hexagonal Co2Ge [P63/mmc] | DFT-r2SCAN | unit cell volume (Z = 2) 69.06 Å³
PbSiO4 [P222_1] | DFT-HSE06 | cell volume V (Z = 2) 221.9 Å³
TiLaAs2 [R-3m] | optB88-vdW | volume of the unit cell (hexagonal axes, 12 atoms) 273.1 Å³
LaRhGe [C2/m] | PET-MAD-S 1.6 (machine-learned potential) | unit-cell volume (12 atoms) 265.8 Å³
HfRu2Si [Fm-3m] | r2SCANh | conventional cell volume 230.6 Å³ | number of formula units Z 4
La2AgSi [P21/m] | DFT-r2SCAN | cell volume V 222.4 Å³ | number of atoms in the cell 8
Sn3S4Te2 [P3m1] | PBE+D3 | conventional cell volume 236.5 Å³ | number of formula units Z 1 | volume per atom 26.28 Å³
MnVBaP2 [C2] | DFT-PBEsol | unit-cell volume (Z = 6) 555.1 Å³
IrSeBr [P-3m1] | DFT-r2SCAN | unit-cell volume (Z = 2) 141.5 Å³ | volume per atom 23.59 Å³
Au2Pd5 [C2/c] | DFT-r2SCAN | cell volume V 440.7 Å³ | number of atoms in the cell 28 | volume per atom 15.74 Å³
iron (Fe) [Fm-3m] | PET-OMat-S (machine-learned potential) | unit cell volume 41.31 Å³ | number of atoms in the cell 4 | volume per atom 10.33 Å³
disilicon dinitride oxide (Si2ON2) [Cmc2_1] | r2SCAN+rVV10 | cell volume V 235.6 Å³ | number of atoms in the cell 20 | volume per atom 11.78 Å³